First-principles data

Within PBEsol+DMFT, ordered Hf0.5Ti0.5NbO4 (Cmm2, #35) is found to have an electronic heat capacity coefficient γ of 36.660 mJ/(mol K²).
ScTiP2 (R-3m) (on the lattice of ScHfP2) was studied in PBEsol+DMFT, where its electronic heat capacity coefficient γ equals 6.800 mJ/(mol K²).
Within PBEsol+DMFT, TaMn (Pm-3m) is found to have an electronic heat capacity coefficient γ of 1.350 mJ/(mol K²).
C15 ZrMn2 was studied in PBEsol+DMFT, where its electronic heat capacity coefficient γ equals 29.754 mJ/(mol K²).